DFT results

monoclinic Ti<sub>4</sub>GeSi<sub>3</sub> (P2<sub>1</sub>/m) by r²SCAN => mean Bader basin volume V<sub>Bader</sub> of Ti 10.8 Å^3, mean Bader basin volume V<sub>Bader</sub> of Ge 20.0 Å^3, mean Bader basin volume V<sub>Bader</sub> of Si 19.1 Å^3
rock-salt BaO (Fm-3m), ion: H, by: interstitial, directions: 3 by r2SCAN (on a learned potential's structures, which DFT didn't relax again where its forces were small, with any size correction from that potential's own relaxations) => E<sub>m</sub> (H_i, 3D) 0.72 eV
monoclinic PuLi<sub>2</sub>K<sub>2</sub>O<sub>4</sub> (C2/m) by r²SCAN => effective electron mass in the b direction 13 mₑ, electron mass 10° off the c-axis 42 mₑ
hexagonal CoTi<sub>5</sub> (P6<sub>3</sub>/mmc) by r²SCAN => G 52.2 GPa, Young's modulus of elasticity 137 GPa, Poisson ratio 0.31, density 5.18 g/cc, bulk modulus 123 GPa, elastic anisotropy (universal index) 0.19
orthorhombic MoTaS<sub>3</sub>Te (Imm2), neutral tantalum-on-molybdenum antisite (Ta<sub>Mo</sub>), 24-atom supercell, elemental reference states by r²SCAN (remark: doubtful: it includes the strain energy of another functional's geometry) => formation energy -1.08 eV
In2VO5 (Pna21) by r2SCAN+U => N<sub>v</sub> at 300 K 2.3e+20 per cm³, energy separation to the next valence band of the same spin 0.00 eV, energy distance to the opposite-spin VBM 1.86 eV
monoclinic IrMgPb<sub>2</sub>O<sub>6</sub> (P2<sub>1</sub>/c) by r²SCAN => free-carrier plasma frequency 0.71 eV, v<sub>F</sub>,rms 2.06 ×10⁵ m/s, ρ<sub>0λ</sub> product 206 ×10⁻¹⁶ Ω m², ω<sub>p</sub>,min 0.50 eV, Drude plasma energy (maximum over directions) 0.85 eV, resistivity × MFP along the best axis 158 ×10⁻¹⁶ Ω m²
cubic NiGe<sub>2</sub> (Fm-3m) by r²SCAN => C<sub>11</sub> 166 GPa, C<sub>12</sub> 100 GPa, C<sub>44</sub> 41.6 GPa
triclinic C<sub>11</sub>H<sub>17</sub>NO<sub>3</sub> (P1), +1.5% [001] uniaxial strain by r2SCAN+D3(BJ) (remark: doubtful) => hole eff. mass (directional harmonic avg.) 4.592 mₑ
monoclinic Zn<sub>2</sub>Cd<sub>2</sub>TeSe<sub>3</sub> (C2), p-type conduction by r2SCAN with spin–orbit coupling => maximum power factor divided by relaxation time at 300 K 6.2 ×10¹⁰ W/(m K² s), maximum power factor divided by relaxation time at 600 K 20 ×10¹⁰ W/(m K² s), maximum power factor divided by relaxation time at 900 K 39 ×10¹⁰ W/(m K² s)
orthorhombic SnAgBa (Imm2) by r²SCAN => density of states at the Fermi energy including spin-orbit interaction 0.21 per eV per atom
RbOH·H2O (Cmc21), holes by HSE06 with spin–orbit coupling (remark: The holes are so heavy that they may hop rather than move in bands, which the calculation assumes) => Seebeck coefficient at 900 K and a carrier concentration of 1e+18 cm⁻³ 932 μV K⁻¹, Seebeck coefficient at 900 K and a carrier concentration of 1e+19 cm⁻³ 733 μV K⁻¹, Seebeck coefficient at 900 K and a carrier concentration of 1e+20 cm⁻³ 535 μV K⁻¹, Seebeck coefficient at 900 K and a carrier concentration of 1e+21 cm⁻³ 336 μV K⁻¹
RuCu2Zn5 (I4/mmm) by r²SCAN => average Bader charge of Ru -0.55 e, average Bader charge of Cu -0.16 e, average Bader charge of Zn 0.18 e
tetragonal HgAg<sub>2</sub>GeS<sub>4</sub> (I-42m), sulfur vacancy (V<sub>S</sub>) by DD-RSH-CAM => trap level E<sub>t</sub> − E<sub>v</sub> (+2/0) 0.95 eV, trap depth E<sub>c</sub> − E<sub>t</sub> (+2/0) 0.61 eV
monoclinic Pt<sub>3</sub>Pd<sub>4</sub>Fe<sub>2</sub> (C2/m) by r²SCAN (remark: metallic, and in good metals electrons carry most of the heat) => bulk/shear modulus ratio 3.08, longitudinal sound velocity 4.60 km/s, transverse acoustic velocity 2.19 km/s, average sound velocity 2.46 km/s, Debye temp. 300 K, minimum lattice thermal conductivity 0.84 W m-1 K-1
tetragonal AuY<sub>5</sub>Se<sub>4</sub> (I4/m) by r2SCAN+rVV10 => cutoff MFP giving half of the total lattice thermal conductivity at 300 K by the BTE with the r2SCAN meta-GGA 37.1 nm, relative weight of four-phonon processes in the scattering of heat-conducting phonons at 300 K from r2SCAN with van der Waals interactions 11.2 %
tetragonal NbTlNa<sub>2</sub>O<sub>4</sub> (I-42m) by MS-PBEl => V/N 17.5 A^3/atom
orthorhombic CoYbC<sub>2</sub> (Amm2) by r²SCAN (remark: metallic, and in good metals electrons carry most of the heat) => bulk/shear modulus ratio 1.59, longitudinal sound velocity 5.58 km/s, transverse acoustic velocity 3.26 km/s, average sound velocity 3.62 km/s, Debye temp. 475 K, minimum lattice thermal conductivity 1.3 W m-1 K-1
tetragonal AgPd<sub>4</sub>La<sub>2</sub>Si<sub>3</sub> (P-4m2) by r²SCAN => ΔH<sub>f</sub> -0.81 eV per atom
rhombohedral TlSc<sub>2</sub>P (R-3m) by r²SCAN => interband ε<sub>2</sub> at 0.5 eV 12, interband ε<sub>2</sub> at 0.75 eV 13, interband ε<sub>2</sub> at 1 eV 14, interband ε<sub>2</sub> at 1.25 eV 20, interband ε<sub>2</sub> at 1.5 eV 20, interband ε<sub>2</sub> at 2 eV 17
ZnK₂Br₄ (P2₁, #4) by r²SCAN (remark: signs depend on the cell's orientation) => d22 coefficient for second-harmonic generation -0.97 pm/V, d23 coefficient for second-harmonic generation 0.32 pm/V, d16 coefficient for second-harmonic generation 0.24 pm/V, d14 coefficient for second-harmonic generation -0.01 pm/V
orthorhombic HgMgSe<sub>2</sub> (Pmn2<sub>1</sub>), at a temperature of 300 K by r2SCAN+rVV10 => lattice thermal conductivity 1.1 W m-1 K-1, isotopically pure lattice thermal conductivity 1.2 W m-1 K-1, lattice thermal conductivity including grain-boundary scattering (100 nm grains) 0.95 W m-1 K-1, lattice thermal diffusivity α<sub>L</sub> 0.80 mm²/s, heat capacity at constant volume (C<sub>v</sub>) 1.43 MJ/(m³ K), anharmonic linewidth/frequency (heat-capacity-weighted, %) 5.9
Pd3AuSn (Cmcm) by r²SCAN => ΔH<sub>f</sub> -0.31 eV per atom
tetragonal Sn<sub>2</sub>Ag<sub>2</sub>Ba (P4/nmm) by r²SCAN => real part of the relative permittivity at 633 nm -4.8, imaginary dielectric function ε<sub>2</sub>(633 nm) 7.9